Computed values

When Sr<sub>2</sub>HfSe<sub>4</sub> (Pbam) is calculated with r²SCAN+rVV10, the unit cell volume is 390.3 Å³ and the number of formula units Z is 2.